Within PET-OMat-S (machine-learned potential), Y4PN3 (space group Pm-3m, #221) is found to have a cell volume of 135.8 Å³ and a number of formula units Z of 1.
Ca2PI (space group R-3m, #166) was studied in DFT-r2SCAN, where its conventional cell volume (hexagonal axes, 12 atoms) equals 357.0 Å³.
Zr2ZnNaF11 (space group C2/m, #12) was studied in DFT-r2SCAN, where its unit cell volume equals 425.7 Å³ and its number of formula units Z equals 2.
TaV2N3 (space group P31m) was studied in r2SCAN+SOC, where its unit cell volume equals 136.3 Å³ and its number of formula units Z equals 2.
Within DFT-PBE, NbTi2Zr (space group Fm-3m, #225) is found to have a conventional cell volume (Z = 4) of 297.9 Å³ and a volume per atom of 18.62 Å³.
FeCu3Na4O8 (space group R-3m, #166) was studied in r2SCANh, where its cell volume V (hexagonal axes, Z = 3) equals 481.9 Å³.
Within MACE-MPA-0 (machine-learned potential), YNiCo (space group Imma) is found to have a unit cell volume (Z = 4) of 184.4 Å³.
CdPb2Te3 (space group P-3m1, #164) was studied in DFT-PBEsol, where its unit cell volume (6 atoms) equals 186.0 Å³.
Within r2SCAN+rVV10, V2CuS4 (space group P3m1, #156) is found to have a volume of the conventional unit cell of 112.1 Å³, a number of formula units Z of 1 and a volume per atom of 16.01 Å³.
Ge2H12Al2N2 (space group P21/c, #14) was studied in rVV10, where its volume of the conventional unit cell (Z = 2) equals 444.2 Å³ and its volume per atom equals 12.34 Å³.
Within EAM (force field), Ni2Pt2Co3 (space group I4/mmm, #139) is found to have a unit cell volume (14 atoms) of 166.9 Å³.
Within r2SCAN+U, NiTi7V7O28P (space group P1, #1) is found to have a cell volume V of 497.2 Å³ and a number of atoms in the cell of 44.
PtLiNaSb (space group F-43m, #216) was studied in r2SCAN+rVV10, where its unit cell volume (16 atoms) equals 276.2 Å³ and its volume per atom equals 17.26 Å³.
Within DFT-PBEsol, Ni5Fe4Ge3 (space group I-4m2, #119) is found to have a unit cell volume (24 atoms) of 271.0 Å³.
Within DFT (LDA), B3P2Sb (space group Imm2, #44) is found to have a unit-cell volume of 157.3 Å³ and a number of formula units Z of 2.
Nb2CoIrSn2 (space group Pm) was studied in DFT-r2SCAN, where its volume of the conventional unit cell equals 448.6 Å³ and its number of formula units Z equals 4.
Within PET-OMAD-S (machine-learned potential), RhZnTe (space group F-43m, #216) is found to have a unit cell volume (Z = 4) of 227.6 Å³.
Within PET-OMat-S (machine-learned potential), GaNi2Ca (space group R-3m, #166) is found to have a unit cell volume (hexagonal axes, 12 atoms) of 216.4 Å³ and a volume per atom of 18.03 Å³.
ZnCdS2 (space group R3m, #160) was studied in Stillinger-Weber (force field), where its unit cell volume (hexagonal axes) equals 265.8 Å³ and its number of formula units Z equals 3.
Within SCAN+rVV10, InCsBr3 (space group Fm-3m, #225) is found to have a unit cell volume (Z = 8) of 1482 Å³.
Within DFT-PBEsol, In2Pt2Sc (space group P-3m1, #164) is found to have a cell volume V (5 atoms) of 98.35 Å³.
Within DFT-r2SCAN, RuPdGe2 (space group Pmc21) is found to have a volume of the unit cell of 122.7 Å³, a number of atoms in the cell of 8 and a volume per atom of 15.34 Å³.
In2BP2Sb (space group P3m1, #156) was studied in MS-B86bl, where its unit-cell volume (6 atoms) equals 143.4 Å³.
MoTa5N6 (space group P-6m2, #187) was studied in DFT-PBEsol, where its cell volume equals 126.5 Å³ and its number of atoms in the cell equals 12.
α-LiIO3 was studied in PBE+D3, where its unit cell volume (Z = 2) equals 130.8 Å³.
Within DFT-r2SCAN, AlCuNi2 (space group P4/mmm, #123) is found to have a conventional cell volume of 44.81 Å³ and a number of formula units Z of 1.
PtTe (space group P63/mmc, #194) was studied in r2SCAN+rVV10, where its unit-cell volume (4 atoms) equals 86.48 Å³ and its volume per atom equals 21.62 Å³.
Within r2SCAN+rVV10, CsTa3Te3 (space group P21/m) is found to have a unit cell volume (14 atoms) of 429.5 Å³.
CoCaOS (space group P63mc, #186) was studied in DFT-r2SCAN, where its unit cell volume equals 133.0 Å³ and its number of atoms in the cell equals 8.
Within DFT-r2SCAN, Np3NiK2O12 (space group C2/m, #12) is found to have a unit-cell volume of 616.0 Å³ and a number of atoms in the cell of 36.
BiCrTe2 (space group R-3m, #166) was studied in DFT-PBEsol, where its cell volume V (hexagonal axes, 12 atoms) equals 337.9 Å³.
Within optB86b-vdW, CsAs4O6Br (space group P6/mmm, #191) is found to have a volume of the unit cell of 231.7 Å³ and a number of atoms in the cell of 12.